Fe5Sn (space group P-3m1) was studied in r²SCAN, where its total magnetic moment per formula unit equals 13.17 μB.
Within rVV10, YFeF6 (space group C2/m, No. 12) (remark: other calculations of this phase find no net moment) is found to have a magnetic moment per formula unit of 5.00 μB.
Within r²SCAN, Y2TiAlO6 (space group P4/mmm, No. 123) (remark: another spin order may be lower) is found to have a magnetic moment per formula unit of 0.78 μB.
Within HSE, CoGeF4 (space group Pmn2_1, No. 31) (remark: another spin order may be lower) is found to have a net magnetic moment of 3.0 μB/formula unit.
KNaPuF6 (space group P-31c) was studied in r2SCAN+U, where its total magnetic moment equals 4.00 μB per formula unit.
Within r²SCAN, CuRh5S8 (space group F-43m, No. 216) is found to have a total spin moment of 0.00 μB/formula unit.
Within r²SCAN, La2PtH4 (space group I4/mmm, No. 139) is found to have a magnetic moment of 0.00 μB per formula unit.
KLaTi2O6 (space group R3) was studied in r²SCAN, where its magnetic moment equals 0.00 μB per formula unit.
Mn2V3GaS8 (space group R-3m, No. 166) was studied in GGA-PBEsol (remark: not the ground state), where its net magnetic moment equals 15.32 μB per formula unit.
Na7Cd5 (space group C2/m, No. 12) was studied in r2SCAN+rVV10, where its net moment per formula unit equals 0.00 μB.
Within r²SCAN, SrZnInP2 (space group R-3m, No. 166) is found to have a magnetic moment of 0.00 μB per formula unit.
CaTiMoO5 (space group Pmn2_1, No. 31) was studied in r²SCAN, where its net magnetic moment equals 0.00 μB per formula unit.
Within r²SCAN, NbMn2B4 (space group Immm, No. 71) is found to have a net moment per formula unit of 4.68 μB.
Within r²SCAN, MgZrI4 (space group P3m1, No. 156) is found to have a total magnetic moment per formula unit of 0.00 μB.
Within r²SCAN, Zr17MoO18 (space group P-62m, No. 189) is found to have a net magnetic moment per f.u. of 0.00 μ_B.
Zr6C5N (space group C2/m, No. 12) was studied in r²SCAN, where its net magnetic moment equals 0.00 μB/formula unit.